Computed values

We ran r²SCAN+rVV10 on ordered K0.5Na0.5Si4 (space group P2/m) and found that its net magnetization is 0.00 μB/atom.

When MnThTa2O6 (space group Imm2) is calculated with r²SCAN+U, the net magnetization is 0.00 μB/atom.

When NaScTi2O6 (space group Pc) is calculated with r²SCAN, the net magnetization is 0.00 μB/atom.

We ran r²SCANh on AgAl3S5 (space group Cm) and found that its net magnetization is 0.00 μB/atom.

When LiTlCaO3 (space group C2/m) is calculated with r²SCAN, the net magnetization is 0.00 μB/atom.

When RbCaSb (space group P4/nmm) is calculated with HSE06, the net magnetization is 0.00 μB/atom.

When LaCoC (space group P42/mmc) is calculated with PBEsol, the net magnetization is 0.00 μB/atom.

When Li3BeTeCl3 (space group R3m) is calculated with r²SCAN+rVV10, the net magnetization is 0.00 μB/atom.